r2SCAN+U+rVV10 run on triclinic Ni(N2H5)2(SO4)2(001) (P-1, no. 2), outermost layer H, subsurface H and 2 O finished: perpendicular relaxation of the outermost hydrogen atoms away from the slab's central plane = -0.17 Å